First-principles data

WC run on Li2MnBr4 (space group Cmmm) (remark: other calculations of this phase find no net moment) finished: magnetic moment = 5.00 μB per formula unit